Calculated properties

Q: What does r²SCAN give for KPaO₂Se (P4mm)?
A: The ab-plane hole mass is 1.0 mₑ and the c-axis hole effective mass is 2.1 mₑ.

Task: estimate the r²SCAN result for BiTiNbO₆ (P1).
Answer: B/G ratio 1.97, longitudinal elastic wave velocity (v_l) 5.69 km/s, shear wave velocity 3.13 km/s, average sound velocity 3.49 km/s, Debye temperature 437 K and κ_min 1.2 W/m·K